Calculated properties

At the r2SCAN level, Hf6Ge (Pbcm) shows a total magnetic moment of 0.00 μB per formula unit.

According to vdW-DF3-opt2, Pt5Ag7 (Pm) has a magnetic moment of 0.00 μB/formula unit.

According to r2SCAN, Bi4NiCoO8 (P4/n) has a net magnetic moment of 0.00 μB per formula unit.

At the vdW-DF3-opt2 level, cubic NiSe2 shows a total spin moment per formula unit of 0.00 μB.

At the r2SCAN+rVV10 level, Sr6Nb2O11 (P1) shows a magnetic moment per formula unit of 0.00 μB.

At the PBE level, WFe2 (P63/mmc, no. 194) (remark: doubtful) shows a net moment per formula unit of 1.17 μB.

At the r2SCAN+rVV10 level, MgCaTe2 (P3m1, no. 156) shows a magnetic moment of 0.00 μB per formula unit.

According to r2SCAN, Pt3Ca2Si (R-3m, no. 166) has a magnetic moment of 0.00 μB per formula unit.

According to r2SCAN, Pt2BaNaAs2 (P-3m1, no. 164) has a magnetic moment per formula unit of 0.00 μB.

At the LDA level, Hg2TeF5 (Cm) shows a net magnetic moment of 0.00 μB/formula unit.

According to r2SCAN, CoSr2SbO6 (P4/m, no. 83) has a total magnetic moment per formula unit of 0.00 μB.

At the r2SCAN level, Ga2Eu3 (C2/c, no. 15) shows a total magnetic moment of 0.00 μB per formula unit.

According to PBEsol+SOC, FeCu2Cl4 (I-42m, no. 121) has a net magnetic moment per f.u. of 0.00 μB.

At the r2SCAN level, beta-PbO (Pbcm, no. 57) shows a total spin moment of 0.00 μB/formula unit.

At the r2SCAN+rVV10 level, SiCH2Br2 (Ima2, no. 46) shows a magnetic moment per formula unit of 0.00 μB.

At the r2SCAN level, TiTaH3 (Pmm2) shows a total spin moment of 0.00 μB per formula unit.